DFT results

sodium orthostannate [No. 2] was studied in r2SCAN, where its calculated smallest valence-to-conduction band separation at the same k-point equals 2.75 eV and its calculated E_g (with SOC) equals 2.75 eV.